Calculated properties

SrCuGe3 [I4mm] by BEEF-vdW -> unit cell volume 210.2 Å³, number of atoms in the cell 10
Ag3Fe(AsO4)2 [C2/m, monoclinic] by r²SCAN+U -> unit cell volume (28 atoms) 359.0 Å³, volume per atom 12.82 Å³